DFT results

PBE gives trigonal Br9Cs3Sb2 (P-3m1, No. 164) a unit-cell volume (14 atoms) of 570.9 Å³.
MACE-MPA-0 (machine-learned potential) predicts that MoNiSi (F-43m, No. 216) has a unit-cell volume (Z = 4) of 175.0 Å³ and a volume per atom of 14.58 Å³.
PBE0 predicts that CdPb3Te4 (Pmm2) has a unit-cell volume (8 atoms) of 270.4 Å³ and a volume per atom of 33.80 Å³.
EAM (force field) gives Cu a unit-cell volume (4 atoms) of 48.17 Å³.
r²SCAN gives Ce2CuNi (Fm-3m, No. 225) a unit-cell volume of 342.6 Å³ and a number of atoms in the cell of 16.
r²SCAN gives face-centered cubic Mg a unit-cell volume (4 atoms) of 90.92 Å³.
PBE+D3(BJ) predicts that ordered InSe0.5S0.5 (P63mc, No. 186) has a unit-cell volume of 221.3 Å³, a number of atoms in the cell of 8 and a volume per atom of 27.66 Å³.
PET-MAD-S 1.6 (machine-learned potential) gives Br6CdSi (R-3, No. 148) a unit-cell volume (hexagonal axes) of 649.8 Å³, a number of atoms in the cell of 24 and a volume per atom of 27.07 Å³.
MS-PBEl predicts that TiSiC2 (P63mc) has a unit-cell volume of 94.73 Å³ and a number of atoms in the cell of 8.
r²SCAN gives Sc12AlSe16 (P-4m2) a unit-cell volume (29 atoms) of 645.2 Å³.
PBEsol gives GaHfIr2 (Fm-3m, No. 225) a unit-cell volume of 248.5 Å³ and a number of atoms in the cell of 16.
SCAN predicts that Br3Cl3K2S (Fmm2, No. 42) has a unit-cell volume (Z = 4) of 1002 Å³ and a volume per atom of 27.84 Å³.
r²SCAN gives As2N2Nb3Ta (Pmm2, No. 25) a unit-cell volume of 113.3 Å³ and a number of formula units Z of 1.
OFR2 predicts that Al2BaLaO6 (Fm-3m, No. 225) has a unit-cell volume (Z = 4) of 450.0 Å³ and a volume per atom of 11.25 Å³.
PBEsol predicts that CoCu (Pm-3m, No. 221) has a unit-cell volume (Z = 1) of 21.73 Å³ and a volume per atom of 10.86 Å³.
r²SCAN predicts that CCa2Ge2Os2 (C2/m, No. 12) has a unit-cell volume of 254.4 Å³, a number of atoms in the cell of 14 and a volume per atom of 18.17 Å³.